Calculated properties

r2SCAN+rVV10 predicts that AsPO₅ [C2/c] has a net magnetic moment of 0.00 μB/formula unit. DFT (r2SCAN) predicts that SmYCo4 [F-43m] (remark: 4f moments left out) has a total magnetic moment of 4.0 μB/formula unit.